First-principles data

Calculations on ZrRuCoGe (space group No. 131) with DFT (PBEsol) yield a volume of the conventional unit cell (8 atoms) of 114.7 Å³. Calculations on LiMgPdSn (space group No. 216) with DFT (r2SCAN) yield a volume of the conventional unit cell of 270.6 Å³ and a number of atoms in the cell of 16. With DFT (PBEsol), we obtain for Ba$_2$CoB$_2$O$_6$ (space group No. 12) (remark: not the ground state) a volume of the conventional unit cell of 268.7 Å³ and a number of atoms in the cell of 22. Calculations on Nb (space group No. 70) with PET-OMAD-S (machine-learned potential) yield a volume of the conventional unit cell of 142.5 Å³, a number of atoms in the cell of 8 and a volume per atom of 17.82 Å³. Calculations on Cs$_2$TiO$_3$ (space group No. 63) with DFT (r2SCAN) yield a volume of the conventional unit cell (Z = 4) of 561.8 Å³. With WC, we obtain for Zn7SeSTe5 (space group No. 8) a volume of the conventional unit cell (28 atoms) of 717.4 Å³. With hybrid DFT (HSE06), we obtain for RbTlAu2I4 (space group I222) a volume of the conventional unit cell (16 atoms) of 698.4 Å³. Calculations on Ta$_4$NbMo$_7$ (space group No. 139) with BEEF-vdW yield a volume of the conventional unit cell of 401.6 Å³ and a number of atoms in the cell of 24.